Crystal & Symmetry & Case & Functional & Mean atomic volume [Å3/atom] \\
\hline
Mg3FeO4 & Pm-3m & - & r2SCAN+U & 9.6 \\
CrFePt6 & P4/mmm, tetragonal & -0.8% biaxial strain in the (110) plane & PBEsol & 14.3 \\
CsOH & Cmc21, orthorhombic & - & HSE06+D3 & 17.6 \\
PaCl3 & Cmcm, orthorhombic & - & r2SCAN+rVV10 & 29.0 \\
Zr2Ir2Ge & C2/c & - & r²SCAN & 17.6 \\
SrInN & P4/nmm, tetragonal & - & r²SCAN & 20.9 \\
Ca3Cu2In7 & R-3m, rhombohedral & - & r²SCAN & 24.0 \\
KYRuH6 & F-43m & - & r²SCAN & 10.7 \\